Sn2Ca3SrO8 (Pm) | r²SCAN+rVV10 | unit cell volume: 186.8 Å³ | number of formula units Z: 1 | volume per atom: 13.34 Å³
AgCd (Pm-3m) | r²SCAN | conventional cell volume: 37.40 Å³ | number of atoms in the cell: 2